Calculated properties

With HSE06 + SOC, we obtain for ZnSnAs2 in R3m an intrinsic electrical conductivity in the a direction divided by the relaxation time at 300 K of 0.36 ×10¹⁸ per Ω m s, an intrinsic electrical conductivity in the a direction divided by the relaxation time at 600 K of 1.6 ×10¹⁸ per Ω m s, an intrinsic electrical conductivity in the a direction divided by the relaxation time at 900 K of 3.5 ×10¹⁸ per Ω m s, an intrinsic electrical conductivity in the c direction divided by the relaxation time at 300 K of 0.20 ×10¹⁸ per Ω m s, an intrinsic electrical conductivity in the c direction divided by the relaxation time at 600 K of 0.85 ×10¹⁸ per Ω m s and an intrinsic electrical conductivity in the c direction divided by the relaxation time at 900 K of 2.1 ×10¹⁸ per Ω m s. With HSE06 + SOC, we obtain for GaAl2As3 in Cc an intrinsic σ/τ along the most conductive axis at 900 K of 4.1e-05 ×10¹⁸ per Ω m s, a second-highest principal conductivity over scattering time at 900 K without doping of 4.1e-05 ×10¹⁸ per Ω m s and an undoped conductivity-to-relaxation-time ratio in the third most conductive principal direction at 900 K of 3.9e-05 ×10¹⁸ per Ω m s. With r2SCAN + SOC, we obtain for Mg3Hf2TiN6 in C2/m (remark: The undoped crystal's own electrons and holes change the coefficient by 10 μV/K or more up to 10¹⁸ per cm³ at 900 K, and the second set's often at heavier doping and lower temperature too. Those values hang on the gap, and on giving electrons and holes the same relaxation time. r2SCAN usually makes a gap too narrow. HSE06 gives these bands a gap of 1.73 eV) a σ/τ (undoped, 600 K) of 0.00022 ×10¹⁸ per Ω m s and a σ/τ (undoped, 900 K) of 0.015 ×10¹⁸ per Ω m s. With HSE06 + SOC, we obtain for Nb2Co2InSb in I-42d an intrinsic electrical conductivity in the a direction divided by the relaxation time at 600 K of 0.0013 ×10¹⁸ per Ω m s, an intrinsic electrical conductivity in the a direction divided by the relaxation time at 900 K of 0.045 ×10¹⁸ per Ω m s, an intrinsic electrical conductivity in the c direction divided by the relaxation time at 600 K of 0.00050 ×10¹⁸ per Ω m s and an intrinsic electrical conductivity in the c direction divided by the relaxation time at 900 K of 0.019 ×10¹⁸ per Ω m s.